Simulation summary

* Nb6RhIr (Pm-3): DFT-r2SCAN cell volume (Z = 1) 136.6 Å³
* Y12Cu5Sb (Immm): DFT-PBEsol cell volume (Z = 2) 892.4 Å³
* La₂In₃Sn₂Pb (Pmmm): DFT-PBEsol cell volume (8 atoms) 220.1 Å³
* Ti₄ON₃ (Pm3̄m): DFT-r2SCAN cell volume 76.08 Å³, number of formula units Z 1
* BaSe3 (P-421m): r2SCAN+rVV10 cell volume 225.4 Å³, number of atoms in the cell 8
* Ti₂AlN (P6₃/mmc): r2SCAN+rVV10 cell volume (8 atoms) 104.2 Å³, volume per atom 13.03 Å³
* ScHfN (P6̄m2): DFT-HSE06 cell volume 92.79 Å³, number of atoms in the cell 6
* tungsten monohydride (P6₃/mmc): DFT-PBEsol cell volume (4 atoms) 34.81 Å³, volume per atom 8.703 Å³